Simulation summary

Mn2Al5Ga [Cmmm] by HISS (remark: doubtful) => volume of the unit cell 257.1 Å³, number of formula units Z 2, volume per atom 16.07 Å³
brucite MgH2O2 [P-3m1] by PBE+D3(BJ) => volume of the unit cell (Z = 1) 39.75 Å³
La6RhIn3 [Pnnm] by r²SCAN => volume of the unit cell (Z = 2) 629.0 Å³, volume per atom 31.45 Å³
YMg2Cu9 [P63/mmc] by r²SCAN => volume of the unit cell 342.0 Å³, number of atoms in the cell 24
InYAl2N4 [Pmm2] by PET-OMAD-S (machine-learned potential) => volume of the unit cell (Z = 1) 101.5 Å³
Hf2Zr2S5Te3 [Pm] by rVV10 => volume of the unit cell 318.3 Å³, number of atoms in the cell 12, volume per atom 26.53 Å³
tetragonal perovskite sodium tantalate by r²SCAN => volume of the unit cell (10 atoms) 118.6 Å³, volume per atom 11.86 Å³
Mg2Ru2Ge [P4/mbm] by r²SCAN => volume of the unit cell (Z = 2) 166.3 Å³
GaCr(BO3)2 [R-3] by r²SCAN => volume of the unit cell (hexagonal axes) 258.3 Å³, number of formula units Z 3
LaRhPdAl2 [P4/nmm] by r²SCAN => volume of the unit cell 192.5 Å³, number of atoms in the cell 10
FeHf(SO4)3 [Cc] by r²SCAN+U => volume of the unit cell (68 atoms) 999.6 Å³
copper germanium selenide (Cu2GeSe3) [Cc] by GGA-PBEsol => volume of the unit cell 508.9 Å³, number of formula units Z 4
PtAl2 [P4/mmm] by revPBE => volume of the unit cell (Z = 1) 54.30 Å³
LaTiSi2 [Pmn21] by PET-MAD-S 1.6 (machine-learned potential) => volume of the unit cell (8 atoms) 156.4 Å³
YSeO3F [P21/m] by HSE => volume of the unit cell 201.0 Å³, number of atoms in the cell 12
Sr2CoPdO4 [I4/mmm] by r²SCAN+U => volume of the unit cell (16 atoms) 219.8 Å³
antiperovskite lithium oxybromide by r²SCAN => volume of the unit cell 61.75 Å³, number of atoms in the cell 5
Pt2ZrSe4 [P21/m] by r²SCAN+rVV10 => volume of the unit cell 280.8 Å³, number of formula units Z 2, volume per atom 20.06 Å³
Zr3TiSe8 [P-43m] by LDA => volume of the unit cell 271.0 Å³, number of atoms in the cell 12
La3LuSe4F4 [Imm2] by PET-MAD-S 1.6 (machine-learned potential) => volume of the unit cell 602.0 Å³, number of atoms in the cell 24
CdZn4S5 [P63mc] by r²SCAN => volume of the unit cell 413.2 Å³, number of formula units Z 2
CuAgHgSnTe4 [I-4] by r²SCAN => volume of the unit cell 512.6 Å³, number of formula units Z 2
Zr3TaC4 [Cmmm] by PET-OMAD-S (machine-learned potential) => volume of the unit cell (Z = 2) 194.9 Å³
Bi3O3(BO3) [R-3] by r²SCAN => volume of the unit cell (hexagonal axes, Z = 6) 894.0 Å³